When Bi2FeGaO6 [R3] (temperature: 300) is calculated with Boltzmann equation in r2SCAN+U (remark: without scattering by spins), the isotropically averaged lattice contribution to the thermal conductivity at room temperature (DFT+U, r2SCAN functional) is 3.53 W/(m K), the smallest principal value of the lattice thermal conductivity tensor at room temperature from the Boltzmann transport equation with r²SCAN+U is 3.38 W/(m K) and the lattice thermal conductivity anisotropy κ$_{max}$/κ$_{min}$ at room temperature (r2SCAN+U, BTE) is 1.06.

We ran r2SCAN meta-GGA on Sc3Rh4Al [P4/nmm] and found that its bulk modulus is 164 GPa.

When Im-3m Cs(100) on P4mm BaTiO3(100) is calculated with r2SCAN+rVV10, the minimum distance across the interface d$_{min}$ is 2.91 Å and the dipole potential step across the interface is -2.23 eV.

When Mg2Sc2Ir4B [I4/mmm] is calculated with HSE06 hybrid DFT, the density of states within about 0.2 eV of the Fermi energy is 0.176 states/eV per atom.

When Al3 As1 In1 Sb3 [Pmm2, orthorhombic] is calculated with DSH, the computed VBM–CBM gap is 1.18 eV.

When La2 Mo1 N4 [P2$_1$/c, monoclinic] is calculated with r2SCAN meta-GGA, the Pugh's ratio B/G is 2.27, the longitudinal elastic wave velocity (v$_l$) is 5.54 km/s, the transverse wave speed c$_T$ is 2.92 km/s, the v$_m$ is 3.26 km/s, the Θ$_D$ is 385 K and the lower limit of lattice thermal conductivity is 0.99 W/(m K).

We ran r2SCAN meta-GGA on Au1 Pd2 Pt1 Sc4 [R$\bar{3}$m, rhombohedral] and found that its Fermi-level DOS projected onto Sc 3d orbitals (per eV per Sc atom) is 0.58, its Fermi-level DOS projected onto Pd 4d orbitals (per eV per Pd atom) is 0.19, its Fermi-level DOS projected onto Pt 5d orbitals (per eV per Pt atom) is 0.14 and its Fermi-level DOS projected onto Au 5d orbitals (per eV per Au atom) is 0.087.

When bismuth at the silicon position (site 1 of 3) in Ge8 Si7 Sn1 [P3m1, trigonal] (with 14.3% bismuth) is calculated with r2SCAN meta-GGA, the a-axis lattice constant is 8.083 Å, the lattice parameter c is 6.603 Å, the average distance from the dopant site to its 4 nearest neighbors is 2.747 Å and the relative change in volume per atom is 5.668 %.

When Ba1 Fe1 Ge2 [C2/m, monoclinic] is calculated with r2SCAN meta-GGA, the logarithmic derivative of the magnetic moment with respect to volume is 0.56 and the incompressibility K is 57.2 GPa.

We ran SCAN+rVV10 on a neutral Ta-on-Si antisite (site 1 of 2) in ScSi2TaO8 [I-4] (24-atom cell) and found that its net spin magnetic moment per cell is 1 Bohr magnetons and its largest atomic spin magnetic moment is 0.381 Bohr magnetons.

When VMo5Cr4 [P4/mmm] is calculated with r2SCAN meta-GGA, the average QTAIM charge of V is 0.66 e, the average QTAIM charge of Mo is -0.27 e and the average QTAIM charge of Cr is 0.17 e.

When Fe6 Sc12 Sn1 [Im$\bar{3}$, cubic] is calculated with r2SCAN meta-GGA, the bulk modulus is 70 GPa.

We ran HISS on ScInN [R-3m] and found that its density of states within about 0.2 eV of the Fermi energy is 0.267 states/eV per atom.

We ran GGA-PBEsol on Ge1 In2 Sn1 Te4 [P2/m, monoclinic] and found that its lowest q = 0 optical phonon frequency ν$_{opt}$ (minus sign if imaginary) is 33.00 1/cm.

When LiGaSi2O6 [P21/c] is calculated with r2SCAN meta-GGA, the Ga quadrupolar coupling constant C$_Q$ (absolute value) is 5.10 MHz and the Ga NQR frequency ν$_{NQR}$ (highest line) is 2.71 MHz.

When K4PaU3O12 [Im-3m] is calculated with r2SCAN+U, the principal EFG component V$_{zz}$ at the K site is 0.24 ×10²¹ V/m², the asymmetry parameter of the electric field gradient at K is 0.00, the K quadrupolar coupling constant C$_Q$ (absolute value) is 0.352 MHz, the K NQR frequency ν$_{NQR}$ (highest line) is 0.176 MHz and the principal EFG component V$_{zz}$ at the Pa site is 0.00 ×10²¹ V/m².

We ran r2SCAN+rVV10 on As2 Ca1 Sr1 [P$\bar{6}$2m, hexagonal] (evaluated at temperature T = 600 K) and found that its phonon frequency at 50% of cumulative κ$_{lat}$ (grain size 100 nm) is 58 1/cm and its phonon frequency at 90% of cumulative κ$_{lat}$ (grain size 100 nm) is 109 1/cm.

When Mg7 Mn6 Ni1 O14 [P4mm, tetragonal] is calculated with r2SCAN+U, the ρ is 4.62 g/cm3 and the formation energy with respect to competing phases is 21 meV atom⁻¹.

We ran r2SCAN meta-GGA on Ac1 As1 O2 Ti1 [Cmcm, orthorhombic] and found that its principal EFG component V$_{zz}$ at the As site is -17.9 ×10²¹ V/m², its asymmetry parameter of the electric field gradient at As is 0.17, its As quadrupolar coupling constant C$_Q$ (absolute value) is 135 MHz, its As NQR frequency ν$_{NQR}$ (highest line) is 67.8 MHz, its principal EFG component V$_{zz}$ at the O site is -1.01 ×10²¹ V/m² and its asymmetry parameter of the electric field gradient at O is 0.45.

We ran r2SCAN meta-GGA on B1 Co3 La1 Si1 [P6/mmm, hexagonal] (remark: metallic, and in good metals electrons carry most of the heat) and found that its Pugh's ratio B/G is 2.61, its longitudinal elastic wave velocity (v$_l$) is 5.83 km/s, its transverse wave speed c$_T$ is 2.93 km/s, its v$_m$ is 3.29 km/s, its Θ$_D$ is 420 K and its lower limit of lattice thermal conductivity is 1.2 W/(m K).

When a Fd$\bar{3}$m Y$_2$Ti$_2$O$_7$(110)/F$\bar{4}$3m BeTe(110) junction is calculated with r2SCAN+rVV10, the work of interfacial separation is 0.703 J m-2, the minimum distance across the interface d$_{min}$ is 1.56 Å and the dipole potential step across the interface is -1.97 eV.

When CsHSe [R3m] is calculated with r2SCAN meta-GGA, the Debye temperature derived from elastic moduli is 108.6 K.

When S3 Sc4 [Cmmm, orthorhombic] is calculated with r2SCAN meta-GGA, the ρ is 3.41 g/cm3, the formation energy with respect to competing phases is 11 meV atom⁻¹ and the density of states at the Fermi energy is 0.47 per eV per atom.

When Zn$_{0.875}$Mg$_{0.125}$Se$_{0.9375}$Te$_{0.0625}$/AlP$_{1-x}$Sb$_x$ (x = 0.1875) on a (110) GaAs substrate is calculated with HSE06+SOC, the barrier height for holes going from the first layer to the second layer is -0.587 eV, the computed bandgap of the first layer is 2.267 eV and the computed bandgap of the second layer is 1.595 eV.